crystal  symmetry  system  functional  remark  result
TiP2O6F2  P-3m1, no. 164  sheet, 1 layer thick  HSE06+D3  -  cleavage energy 0.2 J m⁻²
V4As2CN  P-3m1, no. 164  -  PBEsol  -  elastic stiffness coefficient c33 348.8 GPa; elastic stiffness coefficient c44 154.8 GPa; polycrystalline Poisson's ratio ν (Hill average) 0.278; polycrystalline longitudinal sound velocity 7.390 km/s; speed of sound (shear waves, polycrystal) 4.098 km/s; elastic Debye temperature θD 603.0 K
Ca2Mn2N3  C2/m  -  r2SCAN  -  size of the Mn NMR quadrupolar coupling CQ 39.6 MHz; highest nuclear quadrupole resonance frequency of manganese 11.9 MHz
AuZr  P4/mmm, no. 123  Au-site Pt (Pt(Au)), substituted fraction x = 1/16  OFR2  doubtful: it includes the strain energy of another functional's geometry  energy of substitution -0.8 eV